## Mo2NbGe6 (space group C222)
PET-OMat-S (machine-learned potential) results
unit cell volume: 284.4 Å³
number of atoms in the cell: 18
volume per atom: 15.80 Å³

## Nb4SiSb2 (space group I4/mcm)
r2SCAN+rVV10 results
unit cell volume: 531.7 Å³
number of atoms in the cell: 28

## Ag3Ir (space group P-6m2)
RPBE results
unit cell volume (4 atoms): 69.16 Å³

## KLiCdO2 (space group C2/m)
BLYP results
unit cell volume: 331.0 Å³
number of atoms in the cell: 20

## β-Ge3N4 (space group P63/m)
PET-OMat (a learned potential that was trained on PBE), at its own relaxed structure and not DFT's results
unit cell volume (Z = 2): 177.8 Å³
volume per atom: 12.70 Å³

## ordered W0.5Mo0.5Te2 (space group P21/m)
PBE+D3(BJ) results
unit cell volume: 293.7 Å³
number of atoms in the cell: 12

## LiInSbS4 (space group Imma)
r2SCAN meta-GGA results
unit cell volume: 625.8 Å³
number of formula units Z: 4
volume per atom: 22.35 Å³

## Zr3Ag2AuAl3 (space group P-62m)
r2SCAN meta-GGA results
unit cell volume: 167.8 Å³
number of formula units Z: 1
volume per atom: 18.64 Å³

## PbHg3Te4 (space group Cm)
r2SCAN meta-GGA results
unit cell volume (Z = 2): 617.9 Å³

## CaNi2Be2 (space group I4/mmm)
r2SCAN meta-GGA results
unit cell volume: 135.1 Å³
number of formula units Z: 2

## Nb2RhAu2 (space group Immm)
r2SCAN meta-GGA results
unit cell volume: 166.1 Å³
number of atoms in the cell: 10
volume per atom: 16.61 Å³

## VCrRh6 (space group P-6m2)
r2SCAN meta-GGA results
unit cell volume (8 atoms): 107.5 Å³
volume per atom: 13.44 Å³

## GeSi3 (space group R3m)
DFT (PBEsol) results
unit cell volume (hexagonal axes): 247.4 Å³
number of formula units Z: 3

## LaV3O6 (space group P212121)
r2SCAN+U results
unit cell volume (80 atoms): 926.4 Å³
volume per atom: 11.58 Å³

## Zr2Mo3Ir (space group R-3m)
r2SCAN meta-GGA results
unit cell volume (hexagonal axes): 319.8 Å³
number of formula units Z: 3

## Mg2AlGaTe2Se3 (space group C2/m)
PET-OMAD-S+D3(BJ) (machine-learned potential) results
unit cell volume (Z = 4): 867.9 Å³
volume per atom: 24.11 Å³

## Cs5RbCl2Br4 (space group C2/m)
DFT (PBEsol) results
unit cell volume (Z = 2): 1050 Å³

## Ca4Pd3Pt (space group P4/mmm)
r2SCAN meta-GGA results
unit cell volume: 170.5 Å³
number of atoms in the cell: 8
volume per atom: 21.31 Å³

## Ca5Pt3 (space group I4/mcm)
r2SCAN meta-GGA results
unit cell volume (Z = 4): 807.4 Å³
volume per atom: 25.23 Å³

## Ca3AsPO8 (space group R3m)
SevenNet-l3i5 (machine-learned potential) results
unit cell volume (hexagonal axes): 487.2 Å³
number of formula units Z: 3
volume per atom: 12.49 Å³

## TaTiAlMo5 (space group I4mm)
HSE06 hybrid DFT results
unit cell volume: 251.0 Å³
number of formula units Z: 2

## CrNi4 (space group I4/m)
r2SCAN meta-GGA results
unit cell volume (Z = 2): 104.8 Å³
volume per atom: 10.48 Å³

## Co3AgCu2 (space group P3m1)
EAM (force field) results
unit cell volume: 75.34 Å³
number of formula units Z: 1

## EuCuGe3 (space group I4mm)
vdW-DF2 results
unit cell volume: 224.3 Å³
number of formula units Z: 2